DFT results

compound	symmetry	functional	result
SrLa2TaO6	#148	r2SCAN	unit-cell volume (hexagonal axes, 30 atoms) 461.1 Å³
Ag3BiSe3	#161	r²SCAN+rVV10	unit-cell volume (hexagonal axes) 1008 Å³; number of formula units Z 6; volume per atom 23.99 Å³
VGe3	#223	PBEsol	unit-cell volume (8 atoms) 126.0 Å³
potassium hexafluorobismuthate	#132	r2SCAN	unit-cell volume (Z = 2) 280.8 Å³
InAlSe2	Pnma	PBEsol	unit-cell volume 420.0 Å³; number of atoms in the cell 16
Ra2Cu3O5	#65	r²SCAN+U	unit-cell volume (20 atoms) 318.6 Å³; volume per atom 15.93 Å³
hafnium dichloride	#42	rVV10	unit-cell volume 257.5 Å³; number of atoms in the cell 12
KZn4(BO3)3	#13	r2SCAN	unit-cell volume 429.8 Å³; number of formula units Z 2
L12 trinickel aluminide	-	r2SCAN	unit-cell volume 43.84 Å³; number of atoms in the cell 4
zincblende gallium antimonide	#216	SevenNet-0+D3(BJ) (machine-learned potential)	unit-cell volume 230.1 Å³; number of formula units Z 4
SiGe2	#58	PBE	unit-cell volume (Z = 2) 112.1 Å³; volume per atom 18.68 Å³
Sr2Mg17	R-3m	PBEsol	unit-cell volume (hexagonal axes, 57 atoms) 1446 Å³; volume per atom 25.37 Å³